[PBE0] beta-gallium(III) selenide: calculated direct band gap = 2.75 eV [measured: band gap = 1.98 eV (β, 300 K, electrical)]
[r²SCAN shifted to the HSE06 gap] Sr3Fe3N5 (P-1): calculated onset energy in excess of the band gap Eg = 0.02 eV, direct optical absorption onset E_onset at 10 μm⁻¹ = 2.40 eV, direct contribution to the absorption coefficient at 589 nm = 0.00 per μm, ideal solar conversion efficiency of a 0.5 micron thick PV cell without phonon-assisted absorption = 19.7 %
[MACE-MPA-0 (machine-learned potential)] Cu3Co4 (#139), using the Co4Pt3 cell parameters: elastic tensor component C44 = 66.72 GPa, Poisson's ratio νH in the Hill approximation = 0.250, polycrystalline P-wave velocity = 4.188 km s⁻¹, transverse acoustic velocity vT in polycrystalline form = 2.419 km s⁻¹, Debye temperature (elastic) = 338.2 K
[r²SCAN+rVV10] δ-NbN(100) grown on SrSe(100) (remark: this method failed a lab check: work of separation): work of separation W_sep = 0.765 J/m²